DFT results

Compound & Symmetry & Method & Remark & Total spin moment per formula unit [μB] \\
\hline
pyrochlore potassium niobium oxide & - & HSE06 & - & 0.00 \\
Fe2Ru2Ni & I4mm, tetragonal & vdW-DF-cx & another spin order may be lower & 4.74 \\